Computed values

formula & space group & theory & result \\
\hline
ScZrCoSi2 & C2/m, monoclinic & DFT-r2SCAN & unit cell volume (Z = 4) 318.0 Å³; volume per atom 15.90 Å³ \\
SnSi5 & Fmm2, orthorhombic & DFT-PBEsol & cell volume (Z = 8) 1122 Å³ \\